Task: estimate the the study of doping limits (r2SCAN+rVV10, against HSE06's band edges) result for indium sulfide (InS) (R3m, rhombohedral).
Answer: n-type Fermi-level pinning position below the conduction band edge -0.63 eV and lowest Fermi level attainable by p-type doping, referenced to the VBM 0.03 eV